Compound	Space group	Functional	Remark	Net magnetic moment [μB/formula unit]
CoSc2VN4	C2/m	r2SCAN	-	0.00
Y3Ni4B4C3	I4/mmm	r²SCAN+rVV10	-	0.00
Co2B (dicobalt boride)	Cmcm	r2SCAN	the magnetic order is undecided	2.66
LiCrBr4	I-4	PBEsol	-	0.00